{"compound": "C16H24O6", "space_group": "P-1, No. 2", "method": "r2SCAN+rVV10", "nearest-neighbour H–O distance [Å]": 1.01, "nearest-neighbour C–H distance [Å]": 1.09, "nearest-neighbour C–O distance [Å]": 1.24, "closest C–C contact distance [Å]": 1.36}
{"compound": "AgPO4", "space_group": "C2/c, No. 15", "method": "r²SCAN", "nearest-neighbour P–O distance [Å]": 1.54, "nearest-neighbour Ag–O distance [Å]": 1.99}
{"compound": "Nb5SnB2", "space_group": "I4/mcm, No. 140", "method": "r²SCAN", "closest B–B contact distance [Å]": 2.16, "nearest-neighbour Nb–B distance [Å]": 2.41, "nearest-neighbour Nb–Sn distance [Å]": 2.80}
{"compound": "Li3NpPu2Te6", "space_group": "C2/m, No. 12", "method": "r2SCAN+rVV10", "nearest-neighbour Li–Te distance [Å]": 3.06, "nearest-neighbour Pu–Te distance [Å]": 3.13, "nearest-neighbour Np–Te distance [Å]": 3.14}